Computed values

formula & space group & theory & result \\
\hline
Cu2Rb2Se4Th & C2/m, monoclinic & r²SCAN+rVV10 & magnitude of CQ(Cu) 7.58 MHz; Cu NQR frequency ν_NQR (highest line) 4.08 MHz; electric field gradient Vzz at Th 10.2 ×10²¹ V/m²; thorium electric field gradient (EFG) asymmetry parameter 0.38; magnitude of CQ(Th) 764 MHz; Th NQR frequency ν_NQR (highest line) 223 MHz \\
ordered Zr0.5Ti0.5I3 & C2/m, monoclinic & r²SCAN+U+rVV10 & magnitude of CQ(Ti) 31.9 MHz; Ti NQR frequency ν_NQR (highest line) 6.57 MHz \\